First-principles data

formula  symmetry  theory  B_0 [GPa]
Ti2ZrN4  Cmcm  r2SCAN  259
PbSe2  I4/mcm  r²SCAN+rVV10  54
CuSb6O8(SO4)2  P-1  r²SCAN+rVV10  45
Zn4IrNi2  I4/mmm  r2SCAN  157
Zn4Rh4Sr3  I-43m  r2SCAN  82
3R-ZrCl2  -  r²SCAN+rVV10  40
C14H10O4N2  P-1  r²SCAN+rVV10  28
SnTi2O6  P-31m  r2SCAN  222
C9H18N4O6  P1  r²SCAN+rVV10  21
YSeF  P-6m2  r2SCAN  100
AlLi3Rb2O4  Ibam  r2SCAN  54
Mo7Nb9  Pm-3m  r2SCAN  218
Nb3Ru6InGa2  Immm  PET-OMAD-S (machine-learned potential)  227
SnInMgY  Pmmm  r2SCAN  58
ZnAu2(CN)8·8H2O  P-1  r²SCAN+rVV10  20
Ir2MgBa3O9  P-3m1  r2SCAN  150